Computed values

At the r2SCAN+rVV10 level, amorphous Hf64Al36 oxynitride with 23% N (remark: a learned potential made the glass) shows a ρ of 7.850 g/cm^3, a modulus of elasticity in tension of 164 GPa, a mean cationic coordination number ⟨CN⟩ of 5.53, an avg. bond length of 2.037 Å and an energy of formation from the elements of -3.06 eV atom⁻¹. At the r2SCAN+rVV10 level, La6RuSb2 (space group P-62m) shows a mass density of 7.06 g/cm^3.